Calculated properties

trigonal thallium cadmium rhodium chloride TlCdRhCl₆ (P312) / DFT-PBEsol / wavenumber of the lowest-lying optical phonon at the Brillouin zone centre (negative if imaginary): 28.54 1/cm / mean high-frequency relative permittivity: 4.269 / n∞ (orientational average): 2.066
hexagonal cadmium selenide CdSe (P6₃/m) / DFT-HSE06 / calculated energy gap: 1.80 eV [measured: CdSe (hexagonal, P63mc): band gap 1.7 eV]
rhombohedral Sm₂SiAt₂ (R3̄m) / r2SCAN+rVV10 / nearest-neighbour bond length d(Sm–Si): 2.95 Å / nearest-neighbour bond length d(Sm–At): 3.28 Å
hexagonal Ta-Ru-Ga compound TaRuGa (P6̄2m) / DFT-r2SCAN / nearest-neighbour bond length d(Ru–Ga): 2.57 Å / nearest-neighbour bond length d(Ta–Ru): 2.72 Å
tetragonal potassium barium neptunium sulfide K₂BaNp₂S₇ (I4/mmm) / r2SCAN+rVV10 / barycentre of the filled part of the Np 5f band referenced to the valence band edge Ev: -1.41 eV / 3p orbital population per S atom (occupied states): 4.6 / barycentre of the filled part of the S 3p band referenced to the valence band edge Ev: -2.23 eV
CoMoCu (P4/nmm) / AM05 / volume: 12.4 Å³ per atom
Al₂₅Hf₁₂.₅O₆₂.₅ glass (at.%), vanadium atom occupying a Hf site, arithmetic mean over sites / DFT-HSE06 (remark: this method missed its lab check; a learned potential made the glass) / vertical charge transition level above the VBM, charge +1 to 0: 3.36 eV / +1 → 0 charge transition level below the conduction band bottom, atoms fixed in the relaxed structure of charge state +1: 2.37 eV / vertical charge transition level above the VBM, charge 0 to +1: 0.49 eV / 0 → +1 charge transition level below the conduction band bottom, atoms fixed in the relaxed structure of charge state 0: 5.24 eV / vertical charge transition level above the VBM, charge 0 to -1: 4.29 eV / 0 → -1 charge transition level below the conduction band bottom, atoms fixed in the relaxed structure of charge state 0: 1.44 eV
trigonal magnesium manganese iodide Mg₂MnI₆ (P3̄1m) / rVV10 (remark: doubtful) / electron band mass: 1.83 mₑ